First-principles data

Crystal; Symmetry; Method; Remark; Result
tetragonal TiO(SO4); P4/n; r²SCAN+U+rVV10; -; "conventional cell volume (14 atoms) 154.3 Å³; volume per atom 11.02 Å³"
tetragonal Ca5Mg; P4/mmm; LDA; -; conventional cell volume (Z = 1) 221.4 Å³
tetragonal CuMn2InTe4; I-42m; HSE06; -; conventional cell volume (Z = 2) 503.6 Å³
monoclinic NbW6; C2/m; PET-MAD-S 1.6 (machine-learned potential); -; "conventional cell volume 227.3 Å³; number of formula units Z 2"
tetragonal BaLa4Ag5; P4/mmm; r²SCAN; -; conventional cell volume (Z = 1) 288.8 Å³
tetragonal AgAl3; P4/mmm; EAM (force field); -; "conventional cell volume 66.60 Å³; number of formula units Z 1"
triclinic Cs3V2O5F4; P-1; r²SCAN; -; "conventional cell volume (56 atoms) 1166 Å³; volume per atom 20.82 Å³"
tetragonal Nb2CrRh; P4/mmm; r²SCAN; -; conventional cell volume (Z = 1) 61.03 Å³
CdS; P3221; r²SCAN+rVV10; doubtful; "conventional cell volume (Z = 3) 120.0 Å³; volume per atom 19.99 Å³"
hexagonal Ti2SiN; P63/mmc; r²SCAN; -; "conventional cell volume 97.84 Å³; number of formula units Z 2"
orthorhombic HgSiS; Pmn21; PBEsol; -; "conventional cell volume 124.1 Å³; number of atoms in the cell 6"
tetragonal Sr2TiVO6; P4/mmm; PBEsol; -; "conventional cell volume 114.6 Å³; number of formula units Z 1"
orthorhombic Ca3B7C11; Amm2; r²SCAN; -; "conventional cell volume 484.3 Å³; number of formula units Z 2"
tetragonal MgCdSe2; P-4m2; r²SCAN; -; "conventional cell volume 220.3 Å³; number of formula units Z 2"
monoclinic Ti8Cu3Te; C2/m; HSE06+D3; -; "conventional cell volume 362.2 Å³; number of atoms in the cell 24"
Sc2Te; P63mc; PBEsol; -; conventional cell volume (6 atoms) 151.6 Å³
rhombohedral Ga3Al2P4As; R3m; r²SCAN; -; "conventional cell volume (hexagonal axes) 625.1 Å³; number of formula units Z 3; volume per atom 20.84 Å³"
tetragonal LiBGeO4; I-4; LDA; -; "conventional cell volume (Z = 2) 137.1 Å³; volume per atom 9.789 Å³"
tetragonal Co3Cu5; P4/mmm; SCAN+rVV10; -; conventional cell volume (8 atoms) 87.84 Å³
hexagonal WS3; P6/mmm; PBEsol; -; "conventional cell volume 327.1 Å³; number of formula units Z 3"
ZrAlC2; P4/mmm; r²SCAN; -; "conventional cell volume 46.83 Å³; number of formula units Z 1"
CsK8Br; R-3m; r²SCAN; -; "conventional cell volume (hexagonal axes, 60 atoms) 4309 Å³; volume per atom 71.82 Å³"
cubic SrTiO3; Pm-3m; PBEsol; -; "conventional cell volume 58.91 Å³; number of formula units Z 1"
ilmenite NaSbO3; R-3; PBEsol; -; "conventional cell volume (hexagonal axes) 397.7 Å³; number of atoms in the cell 30; volume per atom 13.26 Å³"